{"formula": "tantalum selenide (Ta3Se4)", "sg": "C2/m, #12", "xc": "r²SCAN", "avg. Bader charge (Ta) [e]": 1.32, "avg. Bader charge (Se) [e]": -0.99}
{"formula": "intermetallic Sc4MgRhCu2", "sg": "R-3m, #166", "xc": "r²SCAN", "avg. Bader charge (Sc) [e]": 1.40, "avg. Bader charge (Mg) [e]": 1.02, "avg. Bader charge (Rh) [e]": -2.30, "avg. Bader charge (Cu) [e]": -2.17}
{"formula": "intermetallic Ba3SrIn4", "sg": "P4/mmm, #123", "xc": "r²SCAN", "avg. Bader charge (Ba) [e]": 1.13, "avg. Bader charge (Sr) [e]": 1.29, "avg. Bader charge (In) [e]": -1.17}
{"formula": "intermetallic LaNiZn2Ga", "sg": "P4/mmm, #123", "xc": "r²SCAN", "avg. Bader charge (La) [e]": 1.31, "avg. Bader charge (Ni) [e]": -0.65, "avg. Bader charge (Zn) [e]": -0.19, "avg. Bader charge (Ga) [e]": -0.29}
{"formula": "intermetallic V6ZnGa", "sg": "Amm2, #38", "xc": "r²SCAN", "avg. Bader charge (V) [e]": 0.35, "avg. Bader charge (Zn) [e]": -0.94, "avg. Bader charge (Ga) [e]": -1.14}
{"formula": "cesium cadmium zinc fluoride (Cs2CdZnF6)", "sg": "Fm-3m, #225", "xc": "r²SCAN", "avg. Bader charge (Cs) [e]": 0.91, "avg. Bader charge (Cd) [e]": 1.49, "avg. Bader charge (Zn) [e]": 1.52, "avg. Bader charge (F) [e]": -0.81}
{"formula": "sodium rhenium nitride (Na2ReN3)", "sg": "Cmc21, #36", "xc": "r²SCAN", "avg. Bader charge (Na) [e]": 0.87, "avg. Bader charge (Re) [e]": 2.29, "avg. Bader charge (N) [e]": -1.34}
{"formula": "C15H13Br2CoN5S", "sg": "P-1, #2", "xc": "r2SCAN+rVV10", "avg. Bader charge (Co) [e]": 1.09, "avg. Bader charge (C) [e]": 0.15, "avg. Bader charge (N) [e]": -0.64, "avg. Bader charge (H) [e]": 0.10, "avg. Bader charge (S) [e]": -0.12, "avg. Bader charge (Br) [e]": -0.63}